First-principles data

formula; symmetry; theory; result
pyrochlore yttrium digermanate (Y2Ge2O7); #227; r2SCAN; "isochoric heat capacity (50 K) 21 J/(mol K); isochoric heat capacity (100 K) 69 J/(mol K); isochoric heat capacity (200 K) 154 J/(mol K); isochoric heat capacity (298 K) 202 J/(mol K); isochoric heat capacity (600 K) 252 J/(mol K); isochoric heat capacity (1000 K) 266 J/(mol K)"
C₄H₄Li₂O₆ (dilithium tartrate); #9; r2SCAN+rVV10; "vibrational entropy (50 K) 14 J/(mol K); vibrational entropy (100 K) 46 J/(mol K); vibrational entropy (200 K) 115 J/(mol K); vibrational entropy (298 K) 178 J/(mol K); vibrational entropy (600 K) 339 J/(mol K); vibrational entropy (1000 K) 498 J/(mol K)"